B₂BaO₁₃S₃ in Pnma, orthorhombic; r2SCAN meta-GGA; average Bader volume of Ba: 23.2 Å³; average Bader volume of B: 1.2 Å³; average Bader volume of S: 3.5 Å³; average Bader volume of O: 15.4 Å³
Au2MnAl in Fm-3m; r2SCAN meta-GGA; average Bader volume of Au: 23.0 Å³; average Bader volume of Mn: 10.9 Å³; average Bader volume of Al: 7.6 Å³
AlCuZr in Imm2, orthorhombic; r2SCAN meta-GGA; average Bader volume of Zr: 15.5 Å³; average Bader volume of Cu: 21.1 Å³; average Bader volume of Al: 13.7 Å³
AlN₂SZr₄ in P6̄m2, hexagonal; r2SCAN meta-GGA; average Bader volume of Al: 24.8 Å³; average Bader volume of Zr: 13.8 Å³; average Bader volume of N: 12.6 Å³; average Bader volume of S: 20.3 Å³
LiPPdSe₄ in I4/mcm, tetragonal; r2SCAN meta-GGA; average Bader volume of Li: 4.8 Å³; average Bader volume of Pd: 22.7 Å³; average Bader volume of P: 14.2 Å³; average Bader volume of Se: 32.4 Å³
AgPd₆Sb in P4/mmm, tetragonal; r2SCAN meta-GGA; average Bader volume of Pd: 15.8 Å³; average Bader volume of Ag: 15.3 Å³; average Bader volume of Sb: 16.6 Å³
Y4MnGa12 in Im-3m; r2SCAN meta-GGA; average Bader volume of Y: 15.5 Å³; average Bader volume of Mn: 14.2 Å³; average Bader volume of Ga: 19.9 Å³
ordered AuBSe₁.₅S₀.₅ in C2, monoclinic; r2SCAN meta-GGA; average Bader volume of Au: 22.2 Å³; average Bader volume of B: 6.5 Å³; average Bader volume of Se: 22.5 Å³; average Bader volume of S: 20.2 Å³
GaNiO₄Sc in Imma, orthorhombic; r²SCAN+U; average Bader volume of Ni: 8.7 Å³; average Bader volume of Sc: 8.0 Å³; average Bader volume of Ga: 8.9 Å³; average Bader volume of O: 12.5 Å³
HfLaPd₂ in R3̄m, rhombohedral; r2SCAN meta-GGA; average Bader volume of La: 22.9 Å³; average Bader volume of Hf: 17.8 Å³; average Bader volume of Pd: 25.6 Å³
Ag5PdSe5 in C2/m; r2SCAN meta-GGA; average Bader volume of Ag: 20.4 Å³; average Bader volume of Pd: 16.0 Å³; average Bader volume of Se: 23.1 Å³
BiCr₂O₈Ti in Cmmm, orthorhombic; r²SCAN+U; average Bader volume of Bi: 12.3 Å³; average Bader volume of Cr: 7.4 Å³; average Bader volume of Ti: 6.8 Å³; average Bader volume of O: 12.1 Å³
Sr3HgPtO6 in R-3c; r2SCAN meta-GGA; average Bader volume of Sr: 16.2 Å³; average Bader volume of Hg: 20.1 Å³; average Bader volume of Pt: 11.8 Å³; average Bader volume of O: 13.1 Å³
Pd2PtGa in Fmmm; r2SCAN meta-GGA; average Bader volume of Pd: 15.4 Å³; average Bader volume of Pt: 17.6 Å³; average Bader volume of Ga: 10.9 Å³
Fe₆Ga₆Lu in Immm, orthorhombic; r2SCAN meta-GGA; average Bader volume of Lu: 14.0 Å³; average Bader volume of Fe: 12.6 Å³; average Bader volume of Ga: 15.4 Å³
spinel In₂MgS₄; r2SCAN meta-GGA; average Bader volume of Mg: 6.7 Å³; average Bader volume of In: 14.9 Å³; average Bader volume of S: 30.3 Å³
NbPtRhV in Pmmm, orthorhombic; r2SCAN meta-GGA; average Bader volume of Nb: 13.1 Å³; average Bader volume of V: 10.2 Å³; average Bader volume of Rh: 16.9 Å³; average Bader volume of Pt: 19.6 Å³
CaPdPtSc in F4̄3m, cubic; r2SCAN meta-GGA; average Bader volume of Ca: 11.8 Å³; average Bader volume of Sc: 11.3 Å³; average Bader volume of Pd: 24.4 Å³; average Bader volume of Pt: 28.8 Å³
AgMgTe₂ in Amm2, orthorhombic; r²SCAN+rVV10; average Bader volume of Ag: 21.2 Å³; average Bader volume of Mg: 6.8 Å³; average Bader volume of Te: 38.7 Å³
Ca2La3Ge3 in P63/mcm; r2SCAN meta-GGA; average Bader volume of Ca: 15.3 Å³; average Bader volume of La: 28.3 Å³; average Bader volume of Ge: 39.5 Å³
As₂GaLi₃ in Ibam, orthorhombic; r2SCAN meta-GGA; average Bader volume of Li: 4.0 Å³; average Bader volume of Ga: 16.5 Å³; average Bader volume of As: 39.8 Å³
Zn3SnSb3 in R-3; r²SCAN+rVV10; average Bader volume of Zn: 17.2 Å³; average Bader volume of Sn: 24.8 Å³; average Bader volume of Sb: 33.8 Å³
As₄Ni₃PdTi₃ in Pm, monoclinic; r2SCAN meta-GGA; average Bader volume of Ti: 10.2 Å³; average Bader volume of Ni: 12.7 Å³; average Bader volume of Pd: 16.7 Å³; average Bader volume of As: 19.9 Å³
Cl₈Fe₂Sc in Cm, monoclinic; r²SCAN+U+rVV10; average Bader volume of Fe: 12.2 Å³; average Bader volume of Sc: 9.7 Å³; average Bader volume of Cl: 31.2 Å³